Computed values

La3CuO2S3 (space group Pnma) was studied in PBE, where its unit cell volume equals 699.1 Å³ and its number of formula units Z equals 4.
Within r2SCAN, TiIr3B4 (space group P63/m) is found to have a conventional cell volume of 167.8 Å³ and a number of atoms in the cell of 16.
AcRh (space group Fm-3m) was studied in r2SCAN+rVV10, where its cell volume V equals 211.8 Å³, its number of formula units Z equals 4 and its volume per atom equals 26.47 Å³.
Ga2CO (space group P-4m2) was studied in HISS, where its cell volume (4 atoms) equals 47.49 Å³ and its volume per atom equals 11.87 Å³.
Sr3Ga2Sn2 (space group Immm) was studied in r2SCAN, where its conventional cell volume equals 433.4 Å³ and its number of atoms in the cell equals 14.
K2N2SO5 (space group Pnma) was studied in r2SCAN, where its unit cell volume (40 atoms) equals 562.4 Å³.
TaS2H (space group R3m) was studied in LDA, where its unit cell volume (hexagonal axes) equals 171.9 Å³ and its number of formula units Z equals 3.
LiSn2P2 (space group R-3m) was studied in rev-vdW-DF2, where its conventional cell volume (hexagonal axes) equals 332.6 Å³ and its number of atoms in the cell equals 15.
Within PBEsol, ThTaC2 (space group Pnma) is found to have a cell volume V of 233.4 Å³ and a number of atoms in the cell of 16.
Within PBE+D3(BJ), VSe2 (space group P-3m1) is found to have a unit-cell volume of 56.40 Å³ and a number of formula units Z of 1.
Ta2Se (space group C2/m) was studied in r2SCAN, where its unit cell volume equals 442.6 Å³, its number of atoms in the cell equals 24 and its volume per atom equals 18.44 Å³.
TiSi4C4Sn (space group P3m1) was studied in PET-MAD-S 1.6 (machine-learned potential), where its volume of the conventional unit cell (10 atoms) equals 132.1 Å³.
Mn2IrSi (space group F-43m) was studied in SevenNet-l3i5 (machine-learned potential), where its cell volume V equals 202.4 Å³, its number of formula units Z equals 4 and its volume per atom equals 12.65 Å³.
Li2MgY3S6 (space group C2/m) was studied in r2SCAN+SOC, where its unit-cell volume (Z = 2) equals 477.3 Å³.
Within MACE-MPA-0 (machine-learned potential), Ta2O5 (space group I4/mmm) is found to have a unit cell volume of 265.5 Å³ and a number of atoms in the cell of 14.
LaRhAl4Si2 (space group R-3m) was studied in r2SCAN, where its unit cell volume (hexagonal axes, Z = 3) equals 474.2 Å³ and its volume per atom equals 19.76 Å³.
Within PBE+D3(BJ), Ga3Al2As2P3 (space group Cm) is found to have a volume of the unit cell of 429.5 Å³, a number of formula units Z of 2 and a volume per atom of 21.48 Å³.
Within r2SCAN, Ba3Pt4Ga4 (space group Cmcm) is found to have a unit-cell volume (Z = 4) of 1052 Å³ and a volume per atom of 23.91 Å³.
Within PET-OMat-S+D3(BJ) (machine-learned potential), SnSSe (space group P63mc) is found to have a unit-cell volume of 145.3 Å³, a number of formula units Z of 2 and a volume per atom of 24.21 Å³.
Ti3C2 (space group Fddd) was studied in r2SCAN, where its volume of the unit cell equals 970.4 Å³, its number of formula units Z equals 16 and its volume per atom equals 12.13 Å³.
Within EAM (force field), Ti2Co7 (space group Fmmm) is found to have a conventional cell volume (36 atoms) of 452.4 Å³.
Within r2SCAN, ThMn2Al3 (space group P6/mmm) is found to have a unit cell volume (Z = 1) of 108.8 Å³ and a volume per atom of 18.13 Å³.
LiYPtSi (space group F-43m) was studied in HSE06, where its unit cell volume equals 264.3 Å³ and its number of atoms in the cell equals 16.
Ca2HfZrO6 (space group C2/m) was studied in LDA, where its unit cell volume equals 240.0 Å³ and its number of atoms in the cell equals 20.